DFT results

Compound  Symmetry  Theory  Energy of formation [eV/atom]
Nb4 W5  #139  DFT (r2SCAN)  0.0